{"compound": "Hf₅Si₃/Si(001) interface, with interfacial Li", "method": "r2SCAN", "γ_int [J/m²]": 0.81}
{"compound": "TaIr/AlGaSb₂(001) interface", "method": "r2SCAN", "γ_int [J/m²]": 1.18}
{"compound": "Pt₃In/ZnS(001) interface", "method": "r2SCAN", "γ_int [J/m²]": 1.05}
{"compound": "Rh2Ge on ZnS(001)", "method": "r2SCAN", "γ_int [J/m²]": 1.22}
{"compound": "CuGa2 on In2AsP(110)", "method": "r2SCAN", "γ_int [J/m²]": 0.61}
{"compound": "TaCr₂/AlP(110) interface", "method": "r2SCAN", "γ_int [J/m²]": 1.28}
{"compound": "VP4 on Ge(110)", "method": "r2SCAN", "γ_int [J/m²]": 1.13}
{"compound": "TiGe2 on In2AsP(110)", "method": "r2SCAN", "γ_int [J/m²]": 0.98}
{"compound": "Bi/SiGe(001) interface", "method": "r2SCAN", "γ_int [J/m²]": 0.53}
{"compound": "Ti2Cu3 on InGaP2(110)", "method": "r2SCAN", "γ_int [J/m²]": -0.62}
{"compound": "NbIr3 on Ge(110)", "method": "r2SCAN", "γ_int [J/m²]": 0.93}
{"compound": "Au/GaP(110) interface", "method": "r2SCAN", "γ_int [J/m²]": 0.666}
{"compound": "Zr₅Si₃/Si(111) interface, with interfacial Sn", "method": "r2SCAN", "γ_int [J/m²]": 0.96}
{"compound": "Zr3Au on 4H-SiC(0001)", "method": "r2SCAN", "γ_int [J/m²]": 0.81}
{"compound": "Li on InAlAs2(110)", "method": "r2SCAN", "γ_int [J/m²]": -3.33}
{"compound": "Ta₂Ni/AlN(0001) interface", "method": "r2SCAN", "γ_int [J/m²]": 2.66}
{"compound": "LuSi on 4H-SiC(0001)", "method": "r2SCAN", "γ_int [J/m²]": 2.04}
{"compound": "Mo/Ga₂AsSb(110) interface", "method": "r2SCAN", "γ_int [J/m²]": 1.29}
{"compound": "RhPb on H-terminated diamond(110)", "method": "r2SCAN", "γ_int [J/m²]": -0.14}
{"compound": "InBi on Cd2SeTe(001)", "method": "r2SCAN", "γ_int [J/m²]": 0.18}
{"compound": "VPt₃/c-BN(110) interface", "method": "r2SCAN", "γ_int [J/m²]": 3.72}
{"compound": "Hf on N-terminated diamond(001)", "method": "r2SCAN", "γ_int [J/m²]": 0.62}
{"compound": "C₄₉-TiSi₂/Si(111) interface, with interfacial F", "method": "r2SCAN", "γ_int [J/m²]": 0.44}
{"compound": "TiSi₂/H-terminated diamond(111) interface", "method": "r2SCAN", "γ_int [J/m²]": 0.69}
{"compound": "Ca/AlAs(001) interface", "method": "r2SCAN", "γ_int [J/m²]": -2.31}
{"compound": "Ni₂Si/Si(110) interface, with interfacial Ti", "method": "r2SCAN", "γ_int [J/m²]": 0.71}
{"compound": "RhGe/Ga₂AsSb(001) interface", "method": "r2SCAN", "γ_int [J/m²]": 0.68}
{"compound": "Tm on InAs(001)", "method": "r2SCAN", "γ_int [J/m²]": -2.86}
{"compound": "AuIn2 on AlP(001)", "method": "r2SCAN", "γ_int [J/m²]": 0.94}
{"compound": "Ta2Ni on β-Ga2O3(-201)", "method": "r2SCAN", "γ_int [J/m²]": -1.70}
{"compound": "CuS2 on ZnTe(001)", "method": "r2SCAN", "γ_int [J/m²]": -0.49}
{"compound": "Ga/CdSe(0001̄) interface", "method": "r2SCAN", "γ_int [J/m²]": 0.33}